Simulation summary

formula & space group & theory & result \\
\hline
AuSiAs & R3m & r²SCAN + spin-orbit coupling & spin-orbit-induced spin splitting in the valence band 0.00 meV; CB spin splitting 120 meV \\
LuRhO$_{3}$ & Pnma & r²SCAN + spin-orbit coupling & spin-orbit-induced spin splitting in the valence band 0.00 meV; spin-splitting parameter α of the valence band 0.00 eV Å; CB spin splitting 0.00 meV; CB spin-splitting coefficient α 0.00 eV Å \\
HgIn$_{4}$I$_{2}$Br$_{2}$ & C2/m & r²SCAN + spin-orbit coupling & spin-orbit-induced spin splitting in the valence band 0.00 meV; spin-splitting parameter α of the valence band 0.00 eV Å; CB spin splitting 0.00 meV; CB spin-splitting coefficient α 0.00 eV Å \\
Cs$_{3}$Ca$_{2}$PaSe$_{6}$ & C2/m & r²SCAN + spin-orbit coupling & spin-orbit-induced spin splitting in the valence band 0.00 meV; spin-splitting parameter α of the valence band 0.00 eV Å; CB spin splitting 0.00 meV; CB spin-splitting coefficient α 0.00 eV Å \\
C$_{8}$H$_{7}$ClO$_{3}$ & P2$_{1}$ & r²SCAN + spin-orbit coupling & spin-orbit-induced spin splitting in the valence band 0.00 meV; CB spin splitting 0.00 meV \\
Li$_{2}$PdF$_{6}$ & P4$_{2}$/mnm & r²SCAN + spin-orbit coupling & spin-orbit-induced spin splitting in the valence band 0.00 meV; spin-splitting parameter α of the valence band 0.00 eV Å; CB spin splitting 0.00 meV; CB spin-splitting coefficient α 0.00 eV Å \\
C$_{4}$H$_{18}$N$_{2}$O$_{9}$P$_{2}$ & P$\bar{1}$ & r²SCAN + spin-orbit coupling & spin-orbit-induced spin splitting in the valence band 0.00 meV; spin-splitting parameter α of the valence band 0.00 eV Å; CB spin splitting 0.00 meV; CB spin-splitting coefficient α 0.00 eV Å \\
C$_{10}$H$_{9}$N$_{3}$OS & P$\bar{1}$ & r²SCAN + spin-orbit coupling & spin-orbit-induced spin splitting in the valence band 0.00 meV; spin-splitting parameter α of the valence band 0.00 eV Å; CB spin splitting 0.00 meV; CB spin-splitting coefficient α 0.00 eV Å \\
K2Pt(CN)4Cl2 & P21/c & r²SCAN + spin-orbit coupling & spin-orbit-induced spin splitting in the valence band 0.00 meV; spin-splitting parameter α of the valence band 0.00 eV Å; CB spin splitting 0.00 meV; CB spin-splitting coefficient α 0.00 eV Å \\
InGaS$_{3}$ & Cmc2$_{1}$ & r²SCAN + spin-orbit coupling & spin-orbit-induced spin splitting in the valence band 12 meV; CB spin splitting 0.00 meV \\
Na$_{2}$GeTeS$_{4}$ & I$\bar{4}$ & r²SCAN + spin-orbit coupling & spin-orbit-induced spin splitting in the valence band 15 meV; spin-splitting parameter α of the valence band 0.11 eV Å; CB spin splitting 180 meV \\
Ba2ZnB2S6 & C2/m & r²SCAN + spin-orbit coupling & spin-orbit-induced spin splitting in the valence band 0.00 meV; spin-splitting parameter α of the valence band 0.00 eV Å; CB spin splitting 0.00 meV; CB spin-splitting coefficient α 0.00 eV Å \\
PbYCuSe$_{3}$ & Cmcm & r²SCAN + spin-orbit coupling & spin-orbit-induced spin splitting in the valence band 0.00 meV; spin-splitting parameter α of the valence band 0.00 eV Å; CB spin splitting 0.00 meV; CB spin-splitting coefficient α 0.00 eV Å \\